First-principles data

[HSE06 fit to orders, Monte Carlo] BiFe₂SbO₆ (Cmc2₁), transition: Néel: T_N from exchange constants fitted to HSE06 energies of spin configurations = 274 K